{"compound": "Bi₄Br₂Ru", "space_group": "I4/m, tetragonal", "method": "PET-OMat-S+D3(BJ) (machine-learned potential)", "remark": "doubtful: the cell's symmetry or starting geometry may have kept it from a lower structure", "unit cell volume (Z = 4) [Å³]": 843.0}
{"compound": "N₂Sr", "space_group": "I4/mmm, tetragonal", "method": "rVV10", "unit cell volume (6 atoms) [Å³]": 92.87, "volume per atom [Å³]": 15.48}
{"compound": "I₇Sb₃Te", "space_group": "P3m1, trigonal", "method": "r2SCAN+rVV10", "unit cell volume (11 atoms) [Å³]": 435.3, "volume per atom [Å³]": 39.57}
{"compound": "Bi₄O₄Sb₆Ta₁₉Y₄", "space_group": "P1, triclinic", "method": "r2SCAN+rVV10", "unit cell volume (Z = 1) [Å³]": 713.0}
{"compound": "CuInLi₂", "space_group": "F4̄3m, cubic", "method": "LDA", "unit cell volume [Å³]": 231.2, "number of atoms in the cell": 16}
{"compound": "Pt2Ag3", "space_group": "I4/mmm", "method": "SevenNet-l3i5 (machine-learned potential)", "unit cell volume (10 atoms) [Å³]": 169.5, "volume per atom [Å³]": 16.95}
{"compound": "AuCdPt₂", "space_group": "R3̄m, rhombohedral", "method": "PBE", "unit cell volume (hexagonal axes) [Å³]": 204.6, "number of formula units Z": 3}
{"compound": "Ag2ClI", "space_group": "P4mm", "method": "r2SCAN+D4", "unit cell volume [Å³]": 103.5, "number of formula units Z": 1}
{"compound": "ordered Hg₀.₅Zn₀.₅O", "space_group": "P3m1, trigonal", "method": "PBEsol", "unit cell volume (4 atoms) [Å³]": 56.68, "volume per atom [Å³]": 14.17}
{"compound": "Pd2MnGa", "space_group": "Fm-3m", "method": "PBEsol", "unit cell volume [Å³]": 226.7, "number of formula units Z": 4}
{"compound": "ClLi", "space_group": "P6₃mc, hexagonal", "method": "PBEsol", "unit cell volume [Å³]": 80.48, "number of formula units Z": 2, "volume per atom [Å³]": 20.12}
{"compound": "S₂V", "space_group": "P3̄m1, trigonal", "method": "LDA", "unit cell volume [Å³]": 46.60, "number of atoms in the cell": 3, "volume per atom [Å³]": 15.53}
{"compound": "As₂Ga₆InN₅", "space_group": "R3m, rhombohedral", "method": "MACE-MPA-0 (machine-learned potential)", "unit cell volume (hexagonal axes, Z = 3) [Å³]": 649.9}
{"compound": "Bi₃Cs₃SSe₃Te₂", "space_group": "Cm, monoclinic", "method": "r2SCAN", "unit cell volume [Å³]": 867.5, "number of formula units Z": 2, "volume per atom [Å³]": 36.14}
{"compound": "PtPdSi2", "space_group": "Pmc21", "method": "PET-OMAD-S (machine-learned potential)", "unit cell volume [Å³]": 117.7, "number of atoms in the cell": 8}
{"compound": "InGa3N4", "space_group": "Cm", "method": "GFN1-xTB (tight binding)", "unit cell volume [Å³]": 222.4, "number of atoms in the cell": 16}
{"compound": "GeHfSi", "space_group": "F222, orthorhombic", "method": "PET-OMat-S (machine-learned potential)", "unit cell volume [Å³]": 410.1, "number of atoms in the cell": 24}
{"compound": "InKSe", "space_group": "Cmcm, orthorhombic", "method": "PET-MAD-S 1.6 (machine-learned potential)", "unit cell volume [Å³]": 377.8, "number of formula units Z": 4}
{"compound": "BaISbSr", "space_group": "R3m, rhombohedral", "method": "PBEsol", "unit cell volume (hexagonal axes) [Å³]": 493.3, "number of formula units Z": 3, "volume per atom [Å³]": 41.11}
{"compound": "Au₅In₂Sb₂", "space_group": "P3̄m1, trigonal", "method": "PBEsol", "unit cell volume [Å³]": 197.2, "number of atoms in the cell": 9, "volume per atom [Å³]": 21.91}
{"compound": "Ag₂CdSc", "space_group": "P4mm, tetragonal", "method": "vdW-DF2", "unit cell volume (4 atoms) [Å³]": 86.98}
{"compound": "HfZn3", "space_group": "P63/mmc", "method": "r2SCAN+rVV10", "unit cell volume [Å³]": 123.6, "number of formula units Z": 2}
{"compound": "As₄CaMg₅", "space_group": "P3̄m1, trigonal", "method": "PBEsol", "unit cell volume (Z = 1) [Å³]": 219.4}
{"compound": "CoAu2In2", "space_group": "P-3m1", "method": "PBEsol", "unit cell volume [Å³]": 95.52, "number of atoms in the cell": 5}